crystal & space group & method & result \\
\hline
monoclinic NiCoP₄O₁₂ & C2/c, No. 15 & r2SCAN+U shifted to the HSE06 gap & refractive index at 589 nm (nearly perpendicular to the bc plane) 1.65; refractive index at 589 nm (along b) 1.66; refractive index at 589 nm (at 9° from c) 1.67 \\
monoclinic Na₃Bi₂PuS₆ & C2/m, No. 12 & r2SCAN shifted to the HSE06 gap & refractive index at 589 nm (perpendicular to the ab plane) 2.39; refractive index at 589 nm (at 37° from b) 2.58; refractive index at 589 nm (at 37° from a) 2.59 \\
monoclinic CaGe₅Br₁₂ & C2/m, No. 12 & r2SCAN+rVV10 shifted to the HSE06 gap & refractive index at 589 nm (perpendicular to the ab plane) 2.39; refractive index at 589 nm (along b) 2.50; refractive index at 589 nm (along a) 2.50 \\
Cs2CaThTe4 & P2/m & r2SCAN+rVV10 shifted to the HSE06 gap & refractive index at 589 nm (at 33° from c) 2.55; refractive index at 589 nm (at 16° from a) 2.73; refractive index at 589 nm (along b) 2.74 \\
monoclinic Pa₂Br₅ & P2₁/m, No. 11 & r2SCAN+rVV10 shifted to the HSE06 gap & refractive index at 589 nm (at 36° from c) 1.71; refractive index at 589 nm (at 34° from a) 2.15; refractive index at 589 nm (along b) 3.24 \\
monoclinic RbTlGeOSe₂ & C2/m, No. 12 & r2SCAN+rVV10 shifted to the HSE06 gap & refractive index at 589 nm (perpendicular to the ab plane) 2.35; refractive index at 589 nm (along b) 2.36; refractive index at 589 nm (along a) 2.62 \\
monoclinic NaSb(SO₄)₂ & C2/m, No. 12 & r2SCAN shifted to the HSE06 gap & refractive index at 589 nm (at 24° from a) 1.78; refractive index at 589 nm (along b) 1.81; refractive index at 589 nm (at 24° from c) 1.82 \\
C9H13NOS2 & P21/m & r2SCAN+rVV10 shifted to the HSE06 gap & refractive index at 589 nm (along b) 1.65; refractive index at 589 nm (at 16° from c) 1.84; refractive index at 589 nm (at 34° from a) 2.03 \\
monoclinic C₄H₁₆Mn₂N₂O₁₄P₂ & P2₁/c, No. 14 & r2SCAN+U+rVV10 shifted to the HSE06 gap & refractive index at 589 nm (along b) 1.58; refractive index at 589 nm (at 24° from a) 1.59; refractive index at 589 nm (at 36° from c) 1.66 \\
tetragonal CoMnAlO₄ & P4₁22, No. 91 & r2SCAN+U shifted to the HSE06 gap & refractive index at 589 nm (across c) 2.15; refractive index at 589 nm (along c) 1.92 \\
triclinic C₁₆H₂₀INO₂ & P1̄, No. 2 & r2SCAN+rVV10 shifted to the HSE06 gap & refractive index at 589 nm (at 5° from a) 1.67; refractive index at 589 nm (at 41° from b) 1.89; refractive index at 589 nm (at 30° from c) 2.82 \\
trigonal Rb₃Ce(BO₃)₂ & P3̄m1, No. 164 & r2SCAN+U shifted to the HSE06 gap & refractive index at 589 nm (across c) 1.67; refractive index at 589 nm (along c) 1.63 \\